r2SCAN gives CsRb2PdF5 (P4/mbm) a heat capacity Cv at 50 K of 90.0 J/(mol K), a heat capacity Cv at 100 K of 145.8 J/(mol K), a heat capacity Cv at 200 K of 188.1 J/(mol K), a heat capacity Cv at 298 K of 204.3 J/(mol K), a heat capacity Cv at 600 K of 218.7 J/(mol K) and a heat capacity Cv at 1000 K of 222.3 J/(mol K).

PBEsol+DMFT gives Fe2SnSi (Immm) an electronic heat capacity coefficient of 6.976 mJ/(mol K²).

r2SCAN predicts that TaIr2Ge2 (Pnnm) has an energy above the hull (EAH) of 73 meV/atom, an energy of cohesion of 6.49 eV per atom, a density of states at the Fermi level of 0.40 per eV per atom, an unenhanced Sommerfeld coefficient γ of 4.75 mJ/(mol K²), a mass per unit volume of 15.06 g/cm³ and a formation energy with SOC of -0.490 eV per atom.

r2SCAN gives SrC8 (Fddd) an energy above the hull (EAH) of 2 meV/atom, an energy of cohesion of 7.03 eV per atom, a density of states at the Fermi level of 0.19 per eV per atom, an unenhanced Sommerfeld coefficient γ of 3.96 mJ/(mol K²) and a mass per unit volume of 2.97 g/cm³.

r2SCAN gives MnCo4Sn6 (Cm) an energy above the hull (EAH) of 124 meV/atom, an energy of cohesion of 3.71 eV per atom, a density of states at the Fermi level of 0.43 per eV per atom, an unenhanced Sommerfeld coefficient γ of 11.2 mJ/(mol K²), a mass per unit volume of 8.31 g/cm³ and a formation energy with SOC of 0.078 eV per atom.

r2SCAN predicts that Mg2Cu3Al2 (R-3m) has an energy above the hull (EAH) of 75 meV/atom, an energy of cohesion of 3.34 eV per atom, a density of states at the Fermi level of 0.25 per eV per atom, an unenhanced Sommerfeld coefficient γ of 4.06 mJ/(mol K²) and a mass per unit volume of 4.48 g/cm³.

PBEsol predicts that PbSi5 (Imm2) has a softest optical mode frequency at q = 0 (negative if unstable) of 60.19 cm-1, a direction-averaged CLTE at 300 K of 2.427 ×10⁻⁶ K⁻¹, a Grüneisen constant γ at 300 K of 0.356, a Cp(300 K) of 126.96 J/(mol K) and a S at 298.15 K of 157.26 J/(mol K).

r2SCAN predicts that MgCd2RuO6 (P21/c) has an energy above the hull (EAH) of 42 meV/atom, an energy of cohesion of 4.19 eV per atom, a density of states at the Fermi level of 0.38 per eV per atom, an unenhanced Sommerfeld coefficient γ of 8.9 mJ/(mol K²) and a mass per unit volume of 6.62 g/cm³.

r2SCAN gives SrLa5Mg6 (Immm) an energy above the hull (EAH) of 21 meV/atom, an energy of cohesion of 2.74 eV per atom, a density of states at the Fermi level of 0.94 per eV per atom, an unenhanced Sommerfeld coefficient γ of 26.5 mJ/(mol K²) and a mass per unit volume of 3.97 g/cm³.

r2SCAN gives SrMgAuSn2 (I-4m2) an energy above the hull (EAH) of 48 meV/atom, an energy of cohesion of 3.25 eV per atom, a density of states at the Fermi level of 0.22 per eV per atom, an unenhanced Sommerfeld coefficient γ of 2.60 mJ/(mol K²), a mass per unit volume of 6.97 g/cm³ and a formation energy with SOC of -0.564 eV per atom.

r2SCAN gives Ta4WCr (P4/mmm) an energy above the hull (EAH) of 47 meV/atom, an energy of cohesion of 7.21 eV per atom, a density of states at the Fermi level of 0.87 per eV per atom, an unenhanced Sommerfeld coefficient γ of 12.36 mJ/(mol K²), a mass per unit volume of 16 g/cm³ and a formation energy with SOC of -0.002 eV per atom.

r2SCAN gives CaGaAs (Cmcm) an energy above the hull (EAH) of 0.0 meV/atom, an energy of cohesion of 3.55 eV per atom, a density of states at the Fermi level of 0.04 per eV per atom, an unenhanced Sommerfeld coefficient γ of 0.30 mJ/(mol K²) and a mass per unit volume of 4.35 g/cm³.

In the lab, ZrC (Fm-3m) shows a cohesive energy of 1530 kJ/mol (B1), a Sommerfeld coefficient of 0.75 mJ/(mol K²) (B1 (NaCl type)) and a density of 6.56 g/cm³ (cubic, theoretical). r2SCAN gives cubic zirconium monocarbide (ZrC) an energy above the hull (EAH) of 0.0 meV/atom, an energy of cohesion of 7.65 eV per atom, a density of states at the Fermi level of 0.13 per eV per atom, an unenhanced Sommerfeld coefficient γ of 0.60 mJ/(mol K²) and a mass per unit volume of 6.56 g/cm³.

PBEsol+DMFT predicts that Hf2CoN (Cmcm) (uniaxial [010] strain of -1.6%) has an electronic heat capacity coefficient of 7.868 mJ/(mol K²).

r2SCAN predicts that CaScS2 (R-3m) has an energy above the hull (EAH) of 47 meV/atom, an energy of cohesion of 5.25 eV per atom, a density of states at the Fermi level of 0.42 per eV per atom, an unenhanced Sommerfeld coefficient γ of 3.96 mJ/(mol K²) and a mass per unit volume of 3.10 g/cm³.

r2SCAN gives Ba6Sr3Pd (R-3m) an energy above the hull (EAH) of 0.0 meV/atom, an energy of cohesion of 2.34 eV per atom, a density of states at the Fermi level of 0.93 per eV per atom, an unenhanced Sommerfeld coefficient γ of 21.9 mJ/(mol K²) and a mass per unit volume of 3.40 g/cm³.

r²SCAN+rVV10 predicts that monoclinic Na3YCl6 (P21/c) has a 50 K vibrational entropy of 55 J/(mol K), a 100 K vibrational entropy of 147 J/(mol K), a 200 K vibrational entropy of 287 J/(mol K), a 298 K vibrational entropy of 379 J/(mol K), a 600 K vibrational entropy of 549 J/(mol K) and a 1000 K vibrational entropy of 675 J/(mol K).

r2SCAN predicts that Ti6C5 (C2/m) has a heat capacity Cv at 50 K of 7 J/(mol K), a heat capacity Cv at 100 K of 47 J/(mol K), a heat capacity Cv at 200 K of 138 J/(mol K), a heat capacity Cv at 298 K of 191 J/(mol K), a heat capacity Cv at 600 K of 249 J/(mol K) and a heat capacity Cv at 1000 K of 265 J/(mol K).

r²SCAN+rVV10 predicts that Ta2NbSe2S4 (Cm) has an energy above the hull (EAH) of 12 meV/atom, an energy of cohesion of 5.70 eV per atom, a density of states at the Fermi level of 0.22 per eV per atom, an unenhanced Sommerfeld coefficient γ of 4.68 mJ/(mol K²), a mass per unit volume of 6.61 g/cm³ and a formation energy with SOC of -1.128 eV per atom.

PBEsol+DMFT gives FeTi2Si2 (Immm) an electronic heat capacity coefficient of 10.605 mJ/(mol K²).

PBEsol+DMFT gives PdCo4 (I4/m) an electronic heat capacity coefficient of 82.95 mJ/(mol K²).

r2SCAN gives ZnNb6S8 (P-3) an energy above the hull (EAH) of 71 meV/atom, an energy of cohesion of 5.40 eV per atom, a density of states at the Fermi level of 0.35 per eV per atom, an unenhanced Sommerfeld coefficient γ of 12.4 mJ/(mol K²) and a mass per unit volume of 5.38 g/cm³.

r2SCAN predicts that BaYTl2 (P4/mmm) has an energy above the hull (EAH) of 17 meV/atom, an energy of cohesion of 3.08 eV per atom, a density of states at the Fermi level of 0.62 per eV per atom, an unenhanced Sommerfeld coefficient γ of 5.84 mJ/(mol K²), a mass per unit volume of 8.18 g/cm³ and a formation energy with SOC of -0.555 eV per atom.

r²SCAN+rVV10 predicts that MgGa2Te4 (P-42m) has a 50 K vibrational entropy of 51.1 J/(mol K), a 100 K vibrational entropy of 120.4 J/(mol K), a 200 K vibrational entropy of 219.8 J/(mol K), a 298 K vibrational entropy of 284.9 J/(mol K), a 600 K vibrational entropy of 403.9 J/(mol K) and a 1000 K vibrational entropy of 492.1 J/(mol K).

r2SCAN predicts that Mg2Ir2Si3 (C2/m) has an energy above the hull (EAH) of 66 meV/atom, an energy of cohesion of 5.11 eV per atom, a density of states at the Fermi level of 0.24 per eV per atom, an unenhanced Sommerfeld coefficient γ of 3.92 mJ/(mol K²), a mass per unit volume of 7.89 g/cm³ and a formation energy with SOC of -0.570 eV per atom.

r2SCAN predicts that the NiBi2-based alloy with site fractions of 3/8 Cu on the Ni sublattice and 6/16 Pb on the Bi sublattice has a relative formation volume ΔVf/V_elements of -8.69 %, a formation energy of 0.0472 eV/atom and a ΔE vs. competing phases of 0.0472 eV/atom.

r²SCAN+rVV10 predicts that tetragonal bismuth oxide bromide (BiOBr) has a 50 K vibrational entropy of 16.2 J/(mol K), a 100 K vibrational entropy of 42.0 J/(mol K), a 200 K vibrational entropy of 79.5 J/(mol K), a 298 K vibrational entropy of 105.6 J/(mol K), a 600 K vibrational entropy of 155.1 J/(mol K) and a 1000 K vibrational entropy of 192.6 J/(mol K).

r²SCAN+rVV10 gives glassy HfO2-SiO2 (39 mol% SiO2, balance HfO2) (remark: a learned potential made the glass) a lattice vibrational entropy at 300 K of 2.15 k_B per atom and an E_ZPE of 81.9 meV/atom.

r2SCAN gives Co2MnAl (P4/mmm) an energy above the hull (EAH) of 28 meV/atom, an energy of cohesion of 4.40 eV per atom, a density of states at the Fermi level of 0.43 per eV per atom, an unenhanced Sommerfeld coefficient γ of 4.00 mJ/(mol K²) and a mass per unit volume of 7.30 g/cm³.

r2SCAN gives MgCr2Se4 (Fd-3m) a heat capacity Cv at 50 K of 40.6 J/(mol K), a heat capacity Cv at 100 K of 99.4 J/(mol K), a heat capacity Cv at 200 K of 147.7 J/(mol K), a heat capacity Cv at 298 K of 161.7 J/(mol K), a heat capacity Cv at 600 K of 171.5 J/(mol K) and a heat capacity Cv at 1000 K of 173.6 J/(mol K).

r2SCAN predicts that Ba2CaF8 (Cm) has a heat capacity Cv at 50 K of 68 J/(mol K), a heat capacity Cv at 100 K of 154 J/(mol K), a heat capacity Cv at 200 K of 229 J/(mol K), a heat capacity Cv at 298 K of 252 J/(mol K), a heat capacity Cv at 600 K of 268 J/(mol K) and a heat capacity Cv at 1000 K of 272 J/(mol K).

r2SCAN gives Zr2Co3Ge (P63/mmc) an energy above the hull (EAH) of 95 meV/atom, an energy of cohesion of 5.28 eV per atom, a density of states at the Fermi level of 0.75 per eV per atom, an unenhanced Sommerfeld coefficient γ of 10.68 mJ/(mol K²) and a mass per unit volume of 8.48 g/cm³.